compound; space group; functional; volume of the conventional unit cell (116 atoms) [Å³]
Hf6Co23; Fm-3m; DFT-r2SCAN; 1487